Calculations on γ-PbCsI$_3$ with r²SCAN yield a ρ$_{calc}$ of 4.90 g/cm³, an energy relative to competing phases of 16 meV per atom and a cohesive energy of the solid of 2.65 eV atom⁻¹.
With r²SCAN, we obtain for neptunium manganese silicide (NpMn$_2$Si$_2$) in Immm, no. 71 a ρ$_{calc}$ of 8.01 g/cm³, an energy relative to competing phases of -87 meV per atom, a cohesive energy of the solid of 4.57 eV atom⁻¹ and a Fermi-level density of states of 0.55 per eV per atom.
Calculations on barium niobium oxide (BaNb$_4$O$_6$) in P4/mmm, no. 123 with r2SCAN with the coupling to phonons yield a r2SCAN Sommerfeld coefficient of 6.64 mJ/(mol K²).
With PBEsol, we obtain for fluorite-type GeO$_2$ a relative energy (rutile phase = 0) of 662.5 meV per atom.
With VASP (mBJ), we obtain for 0.6 µm of AlAs, doped to 1e15 cm⁻³ a breakdown voltage of 32.5 V and an electron ionization threshold E$_{th}$ of 3.51 eV.
Calculations on PbIBr in Pnma with rev-vdW-DF2 yield an enthalpy of formation of -0.78 eV atom⁻¹.
With r²SCAN, we obtain for scandium tantalum vanadium boride (ScTaVB$_6$) in P-6m2, no. 187 (no spin) an enthalpy of formation of -0.84 eV atom⁻¹.
With r²SCAN, we obtain for Ca3NpN4 in I4/mmm a ρ$_{calc}$ of 5.90 g/cm³ and a cohesive energy of the solid of 5.14 eV atom⁻¹.
Calculations on NaRu2P2 in I4/mmm with r2SCAN+rVV10 yield a ρ$_{calc}$ of 6.24 g/cm³, a cohesive energy of the solid of 5.01 eV atom⁻¹ and a Fermi-level density of states of 0.47 per eV per atom.
With SevenNet-l3i5 (machine-learned potential), we obtain for AlTi$_2$C MAX phase (-0.75% biaxial strain in the (0001) plane) a ΔE vs. the undeformed cell of 1.529 meV per atom and a mean in-plane stress σ$_∥$ (positive = tensile) of -2.349 GPa.
With r2SCAN+rVV10, we obtain for Cd3SbI3 in Pm a mean atomic volume of 39.8 Å^3/atom.
Calculations on NaBrF$_4$ in I4/mcm, no. 140 with HSE06 yield a calculated minimum direct energy gap of 4.85 eV.
With r²SCAN, we obtain for AlGeO$_4$B in Pnma, no. 62 a net magnetization of 0.00 μ_B/atom.
Calculations on ε-TiH$_2$ with PET-OMat-S (machine-learned potential) yield a minimum optical phonon frequency ω$_{min}$ at the Γ point (imaginary modes negative) of 1060 cm^-1.
Calculations on copper zinc oxide (Cu$_2$ZnO$_4$) in I4$_1$/a, no. 88 with r²SCAN yield a calculated minimum direct energy gap of 0.95 eV.
Calculations on NaLuO2 in R-3m with PBE yield a mean atomic volume of 13.5 Å^3/atom.